[r2SCAN+rVV10] triclinic Cs2LiNbS4 (space group P-1): 11 component of the elastic stiffness tensor in Voigt notation = 50.8 GPa, 12 component of the elastic stiffness tensor in Voigt notation = 6.8 GPa, 13 component of the elastic stiffness tensor in Voigt notation = 12.2 GPa, 22 component of the elastic stiffness tensor in Voigt notation = 36.7 GPa, 23 component of the elastic stiffness tensor in Voigt notation = 7.6 GPa, 33 component of the elastic stiffness tensor in Voigt notation = 43.7 GPa
[r2SCAN meta-GGA] monoclinic Ca2LuNbO6 (space group P2_1/c): 46 component of the elastic stiffness tensor in Voigt notation = 5.9 GPa
[r2SCAN meta-GGA] monoclinic FeCoP4 (space group P2/m): 46 component of the elastic stiffness tensor in Voigt notation = -0.6 GPa
[r2SCAN+rVV10 and r2SCAN] monoclinic C6H15NO8 (space group P2_1): 44 component of the elastic stiffness tensor in Voigt notation = 11.7 GPa, 55 component of the elastic stiffness tensor in Voigt notation = 6.3 GPa, 66 component of the elastic stiffness tensor in Voigt notation = 8.7 GPa, 15 component of the elastic stiffness tensor in Voigt notation = -1.8 GPa, 25 component of the elastic stiffness tensor in Voigt notation = -2.4 GPa, 35 component of the elastic stiffness tensor in Voigt notation = 1.6 GPa
[r2SCAN meta-GGA] monoclinic ScNi8P2 (space group C2/m): 46 component of the elastic stiffness tensor in Voigt notation = -5.0 GPa
[r2SCAN meta-GGA] tetragonal Ni5SiBi (space group P4/mmm): 11 component of the elastic stiffness tensor in Voigt notation = 249 GPa, 12 component of the elastic stiffness tensor in Voigt notation = 133 GPa, 13 component of the elastic stiffness tensor in Voigt notation = 133 GPa, 33 component of the elastic stiffness tensor in Voigt notation = 235 GPa, 44 component of the elastic stiffness tensor in Voigt notation = 52.4 GPa, 66 component of the elastic stiffness tensor in Voigt notation = 69.7 GPa
[r2SCAN meta-GGA] monoclinic NaAgV2O4F4 (space group P2/c): 46 component of the elastic stiffness tensor in Voigt notation = 7.9 GPa
[r2SCAN meta-GGA] cubic ZnMn5S8 (space group F-43m) (remark: elastically unstable): 11 component of the elastic stiffness tensor in Voigt notation = 72.1 GPa, 12 component of the elastic stiffness tensor in Voigt notation = 77.1 GPa, 44 component of the elastic stiffness tensor in Voigt notation = 40.1 GPa